Calculated properties

Calculations on YbAlO3 in Pnma with r²SCAN yield a unit cell volume (Z = 4) of 199.2 Å³. Calculations on L12 PdNi3 in Pm-3m with GGA-PBEsol yield a conventional cell volume (Z = 1) of 46.12 Å³. Calculations on cubic Pt$_{4}$Al$_{7}$Sn in P$\bar{4}$3m with PET-OMAD-S (machine-learned potential) yield a unit cell volume of 212.0 Å³ and a number of formula units Z of 1. With r²SCAN, we obtain for trigonal Li$_{2}$RhIr in P$\bar{3}$m1 a volume of the unit cell (4 atoms) of 52.72 Å³. With r2SCAN+rVV10, we obtain for KTlWSe4 in P21/m a volume of the conventional unit cell of 433.6 Å³ and a number of formula units Z of 2. With PET-OMat-S (machine-learned potential), we obtain for LaCdSi in P63/mmc a conventional cell volume of 149.9 Å³ and a number of atoms in the cell of 6. With GGA-PBEsol, we obtain for cubic LiAu$_{2}$Sn in Fm$\bar{3}$m a conventional cell volume of 282.7 Å³ and a number of formula units Z of 4. Calculations on monoclinic LaHTeSe in Pm with r2SCAN+D3(BJ) yield a unit cell volume of 216.9 Å³ and a number of atoms in the cell of 8. With r²SCAN, we obtain for tetragonal La$_{4}$Mn$_{2}$Si$_{2}$H$_{7}$ in P4mm a cell volume V (15 atoms) of 228.5 Å³. With GGA-PBEsol, we obtain for ordered HgS0.25Se0.25Te0.5 in R3m, #160 a cell volume V (hexagonal axes, 24 atoms) of 736.4 Å³. Calculations on orthorhombic Ca$_{2}$Ag$_{2}$Sn$_{3}$ in Cmcm with r²SCAN yield a volume of the unit cell of 716.8 Å³ and a number of formula units Z of 4. Calculations on CuSbS2 in C2/c with r²SCAN yield a unit cell volume of 689.6 Å³ and a number of atoms in the cell of 32.